Computed values

NbInTlRbTe<sub>4</sub> (space group I222, no. 23) / DFT-PBEsol / volume of the conventional unit cell (16 atoms): 569.4 Å³
delta-H<sub>4</sub>NBr / DFT-PBEsol / volume of the conventional unit cell (Z = 1): 62.13 Å³
MoW<sub>2</sub>NbSi<sub>8</sub> (space group Cmmm, no. 65) / DFT-HSE06 / volume of the conventional unit cell: 326.1 Å³ / number of atoms in the cell: 24 / volume per atom: 13.59 Å³
tetragonal zircon BiVO4 (space group I41/amd) / MACE-MPA-0 (machine-learned potential) / volume of the conventional unit cell (24 atoms): 355.4 Å³
AlGa<sub>3</sub>B<sub>2</sub>N<sub>6</sub> (space group Cm, no. 8) / DFT-r2SCAN / volume of the conventional unit cell: 224.2 Å³ / number of formula units Z: 2 / volume per atom: 9.343 Å³
Zn<sub>2</sub>Ir<sub>4</sub>NiMg (space group Pmm2, no. 25) / DFT-r2SCAN / volume of the conventional unit cell (8 atoms): 110.4 Å³
Ga<sub>2</sub>CoTa (space group Cmcm, no. 63) / PET-OMat-S (machine-learned potential) / volume of the conventional unit cell (Z = 4): 231.3 Å³ / volume per atom: 14.46 Å³
AlPdPtMg (space group F-43m, no. 216) / DFT-r2SCAN / volume of the conventional unit cell: 236.7 Å³ / number of atoms in the cell: 16 / volume per atom: 14.80 Å³
calcium metagermanate perovskite (space group Pnma, no. 62) / vdW-DF2 / volume of the conventional unit cell: 228.0 Å³ / number of atoms in the cell: 20
LuHfN2 (space group I41/amd) / DFT-r2SCAN / volume of the conventional unit cell (16 atoms): 196.2 Å³ / volume per atom: 12.26 Å³
GaNb<sub>3</sub>HfC<sub>3</sub> (space group R3m, no. 160) / DFT-r2SCAN / volume of the conventional unit cell (hexagonal axes): 315.8 Å³ / number of atoms in the cell: 24
Hf4Pt4TlInSb2 (space group I-4) / DFT-r2SCAN / volume of the conventional unit cell (Z = 2): 512.4 Å³
Heusler AlTiCo<sub>2</sub> / DFT-r2SCAN / volume of the conventional unit cell (16 atoms): 196.8 Å³ / volume per atom: 12.30 Å³
defect chalcopyrite CdGa2S4 (space group I-4) / r2SCAN-L / volume of the conventional unit cell: 320.7 Å³ / number of formula units Z: 2
GaInO<sub>2</sub> (space group Pbca, no. 61) / DFT-r2SCAN / volume of the conventional unit cell: 954.2 Å³ / number of atoms in the cell: 64
Pb2As2O7 (space group C2) / DFT-r2SCAN / volume of the conventional unit cell (Z = 2): 363.4 Å³ / volume per atom: 16.52 Å³
Sr<sub>4</sub>SiGe<sub>3</sub>F<sub>4</sub> (space group Pm, no. 6) / DFT-r2SCAN / volume of the conventional unit cell: 248.2 Å³ / number of formula units Z: 1 / volume per atom: 20.69 Å³
lacunar spinel V<sub>4</sub>GaSe<sub>8</sub> (space group F-43m, no. 216) / optB88-vdW / volume of the conventional unit cell: 1071 Å³ / number of atoms in the cell: 52 / volume per atom: 20.60 Å³
Ag<sub>2</sub>NiSi (space group I4/mmm, no. 139) / BLYP / volume of the conventional unit cell (Z = 2): 129.6 Å³
Ni<sub>2</sub>NdP<sub>2</sub> (space group I4/mmm, no. 139) / DFT-r2SCAN / volume of the conventional unit cell: 147.8 Å³ / number of atoms in the cell: 10 / volume per atom: 14.78 Å³
VNiO<sub>2</sub> (space group R-3m, no. 166) / r2SCAN+U / volume of the conventional unit cell (hexagonal axes, 12 atoms): 116.2 Å³
Hg<sub>2</sub>Pb<sub>2</sub>SeTe<sub>3</sub> (space group Cm, no. 8) / MACE-MPA-0 (machine-learned potential) / volume of the conventional unit cell: 570.2 Å³ / number of formula units Z: 2
cesium tantalum telluride (CsTaTe3) (space group P6_3/mmc) / r2SCAN+rVV10 / volume of the conventional unit cell (10 atoms): 356.0 Å³
Li<sub>2</sub>SiS<sub>3</sub> (space group Cc, no. 9) / DFT-r2SCAN / volume of the conventional unit cell: 467.0 Å³ / number of atoms in the cell: 24